Simulation summary

Crystal; Symmetry; Case; Method; Remark; Result; expt.
cubic calcium zirconium trioxide; -; -; PET-OMATPES (a learned potential that was trained on r2SCAN), at its own relaxed structure and not DFT's; -; E_f -3.4 eV atom⁻¹; CaZrO3 (Pnma): formation enthalpy -1765.2 kJ/mol (298 K)
CdBiSe2I; No. 12; 300 K; r2SCAN+rVV10; -; "frequency at 50% cumulative lattice thermal conductivity for 100 nm grains 32 cm-1; frequency at 90% cumulative lattice thermal conductivity for 100 nm grains 102 cm-1"; -
Fe4MoHf5; No. 123; (110) face, slab thickness = 8.8 Å; DFT-HSE06; -; calculated band gap 0.0 eV; -
Cr6B; No. 63; -; DFT-r2SCAN; -; E_f -0.1 eV atom⁻¹; -
Ca2MnO4 (dicalcium manganate); No. 55; -; r2SCAN+U; -; "largest local spin moment inside an integration sphere 2.70 μ_B; mean spin-splitting energy over the uppermost 1 eV of the occupied bands 0.020 eV; avg. spin splitting (CBM to CBM + 1 eV) 0.008 eV; energy difference E_non-AM − E_AM between the most stable non-altermagnetic and altermagnetic orders 0.3 meV per magnetic atom"; Ca2MnO4 (K2NiF4 type): ordered moment 2 μB (for Mn, neutron diffraction)
NiSr3Ba; No. 107; -; r2SCAN+rVV10; -; "unscreened Drude plasma energy 1.65 eV; smallest principal value of unscreened ħω_p 1.57 eV; ħω of the lowest plasmon 5.47 eV; plasmonic quality factor −ε_1/ε_2 at 633 nm 0.52; solar energy absorption of an opaque layer 40 %; T_lum (film thickness 10 nm) 42 %"; -
MgCu6La4S10; No. 2; -; DFT-r2SCAN; -; "magnesium electric field gradient (V_zz) 1.03 ×10²¹ V/m²; EFG asymmetry (Mg) 0.40; magnitude of the Mg quadrupole coupling constant 4.97 MHz; maximum magnesium nuclear quadrupole resonance (NQR) frequency 1.45 MHz"; -
Au5Ni; No. 65; -; DFT-r2SCAN; -; ρ × λ (worst axis) 14.6 ×10⁻¹⁶ Ω m²; -
Ca5Sb4; No. 64; -; r2SCAN+rVV10; -; K 42.1 GPa; -
La2Ni3/6H-SiC(000-1) interface; -; -; r2SCAN with HSE06 band edges; this method failed its lab check; "Φ_Bn 0.96 eV; Φ_Bp 1.95 eV"; -
RuLaGeSi2; No. 107; -; DFT-r2SCAN; -; average imaginary part of the interband relative permittivity (800–2500 nm) 29; -
In3Sb2Te; No. 71; -; r2SCAN+rVV10; -; bulk modulus K 57 GPa; -
TbNaSe2; No. 166; 600 K; r2SCAN+rVV10; -; "median group velocity of heat-carrying phonons along the direction of lowest thermal conductivity 1.2 km s⁻¹; median lifetime of heat-carrying phonons along the direction of lowest thermal conductivity 5.9 ps"; -
Al4PtPdY2; No. 38; -; DFT-r2SCAN; -; bulk modulus K 99 GPa; -
Cr2BiNaO8; No. 119; -; DFT-r2SCAN; -; "magnitude of the Bi quadrupole coupling constant 49.3 MHz; maximum bismuth nuclear quadrupole resonance (NQR) frequency 8.21 MHz"; -
La2Te5O13; P-1; -; r2SCAN+rVV10; -; electron effective mass 2.10 m_e; -